DFT results

spinel zinc ferrite / rSCAN (remark: not the ground state) / total magnetic moment: 10.00 μB per formula unit
triclinic Li5Ga2Al3O10 (#2) / r2SCAN / total magnetic moment: 0.00 μB per formula unit
hexagonal Cs3Ag (#193) / r2SCAN / total magnetic moment: 0.00 μB per formula unit
orthorhombic Sr6Mn3RuO14 (#38) / r2SCAN+U / total magnetic moment: 0.00 μB per formula unit
tetragonal CsCuCoS2 (#119) / r2SCAN+rVV10 / total magnetic moment: 0.00 μB per formula unit
trigonal Ti2HgN (#164) / r2SCAN / total magnetic moment: 0.00 μB per formula unit
L10 iron palladium (#123) / PBEsol / total magnetic moment: 3.25 μB per formula unit
Ag12PbMg5Ge6Se24 (P1) / HSEsol / total magnetic moment: 0.00 μB per formula unit
orthorhombic Ba2FeO3 (#71) / PBEsol (remark: other calculations of this phase find no net moment) / total magnetic moment: 2.85 μB per formula unit
DyPt3B2 (P6/mmm) / PBE (remark: 4f moments left out) / total magnetic moment: 0.19 μB per formula unit
monoclinic ScNb2Mn9 (#12) / r2SCAN / total magnetic moment: 0.00 μB per formula unit
monoclinic KSb5S8 (#7) / r2SCAN+rVV10 / total magnetic moment: 0.00 μB per formula unit
orthorhombic Li3Au5 (#65) / r2SCAN / total magnetic moment: 0.00 μB per formula unit
triclinic MgNiCo5O12 (#1) / r2SCAN+U+rVV10 / total magnetic moment: 0.00 μB per formula unit
triclinic Ge2Te3 (#2) / r2SCAN+rVV10 / total magnetic moment: 0.00 μB per formula unit
trigonal Fe3Ir2Ni5 (#156) / PBEsol (remark: another spin order may be lower) / total magnetic moment: 9.22 μB per formula unit
monoclinic PuBrCl2 (#9) / r2SCAN+rVV10 / total magnetic moment: 5.0 μB per formula unit
orthorhombic CsCuHfTe3 (#63) / r2SCAN / total magnetic moment: 0.00 μB per formula unit
C15b Laves phase CaMgNi4 / r2SCAN / total magnetic moment: 1.40 μB per formula unit
MnB (I41/amd) / r2SCAN / total magnetic moment: 2.19 μB per formula unit
Pd7Co (Fm-3m) / TM / total magnetic moment: 4.90 μB per formula unit
monoclinic chromium(II) sulfide / HSEsol (remark: in its own antiferromagnetic order) / total magnetic moment: 0.00 μB per formula unit
Pr2O2Se (P-3m1) / PBEsol (remark: other calculations of this phase find no net moment) / total magnetic moment: 4.0 μB per formula unit
rhombohedral Sn4SF6 (#146) / r2SCAN+rVV10 / total magnetic moment: 0.00 μB per formula unit